Simulation summary

1. CaIrO$_{3}$ in R$\bar{3}$, rhombohedral: r2SCAN meta-GGA principal component of the electric field gradient at the calcium site 0.85 ×10²¹ V/m², (V$_{xx}$ − V$_{yy}$)/V$_{zz}$ at the Ca site 0.00, absolute value of eQV_zz/h at the calcium nucleus 0.841 MHz, maximum calcium nuclear quadrupole resonance (NQR) frequency 0.180 MHz, principal component of the electric field gradient at the oxygen site -7.63 ×10²¹ V/m², (V$_{xx}$ − V$_{yy}$)/V$_{zz}$ at the O site 0.90
2. KNaTe$_{2}$Zn in I$\bar{4}$m2, tetragonal: DFT-LDA heat of formation -0.7 eV/atom
3. Ca$_{3}$Mg$_{7}$Pt$_{4}$ in C2/m, monoclinic: r2SCAN meta-GGA modulus of rigidity (G) 26.6 GPa, Young's modulus 70.1 GPa, Poisson's coefficient ν 0.32, mass per unit volume 5.94 g cm⁻³, bulk modulus −V(∂P/∂V) 63.3 GPa, universal elastic anisotropy index 0.50
4. Sm2O2(CN2) in P-3m1, interstitial H, in the growth that favours it most: r²SCAN with HSE06 band edges energy of formation for net charge +1 with the electron chemical potential at the VBM -0.83 eV, energy of formation for net charge -1 with the electron chemical potential at the VBM 4.70 eV
5. Ta6CuSn in Pm-3: SevenNet-0 (machine-learned potential) wavenumber of the lowest-lying optical phonon at the Brillouin zone centre (negative if imaginary) 86.91 1/cm
6. NiAu2F8 in P21/c: r²SCAN+U E_above_hull 0.0 meV atom⁻¹, mass per unit volume 6.62 g cm⁻³, heat of formation with spin-orbit effects included -1.533 eV/atom
7. AgPdSn$_{2}$Sr in I$\bar{4}$m2, tetragonal: r2SCAN meta-GGA DOS at the Fermi level 0.44 per eV per atom
8. As$_{6}$Ba$_{3}$Si$_{4}$ in P2$_{1}$/m, monoclinic: r²SCAN+rVV10 mean atomic volume 26 A^3/atom
9. CoSi(111)/Cu$_{2}$O(111) interface: r²SCAN+rVV10 (remark: this method failed a lab check: work of separation) work of separation W$_{sep}$ 2.57 J/m^2
10. SbSn$_{4}$Te$_{7}$ in P$\bar{3}$m1, trigonal: the Boltzmann equation for a metal (r²SCAN, scaled by Ziman's formula, with PBEsol's spin-orbit correction) phonon-limited resistivity at 77 K from the Ziman formula (r2SCAN, including any spin-orbit correction) 36.79 uOhm cm
11. B$_{2}$NP in Pmn2$_{1}$, orthorhombic, at 12 GPa: PBEsol+D3(BJ) mean atomic volume 8 A^3/atom
12. IrO$_{3}$ in R$\bar{3}$c, rhombohedral: PET-OMat-S (machine-learned potential) mean atomic volume 11 A^3/atom
13. Ca2Co2RhIr2B4 in Fmmm: r2SCAN meta-GGA mean atomic volume 13 A^3/atom
14. AlGa$_{4}$N$_{6}$Y in P3m1, trigonal: LC-ωPBE calculated E$_{g}$ (direct) 8.216 eV
15. B$_{3}$LaMgO$_{7}$ in Cmme, orthorhombic, at 300 K: r2SCAN meta-GGA 50% quantile of the κ$_{L}$-weighted phonon frequency distribution for a 100 nm grain size 189 1/cm, 90% quantile of the κ$_{L}$-weighted phonon frequency distribution for a 100 nm grain size 556 1/cm
16. GdMg$_{2}$(100) surface in Fd$\bar{3}$m, cubic, top layer Gd, then 2 Mg: r2SCAN meta-GGA vacuum work function 2.9 eV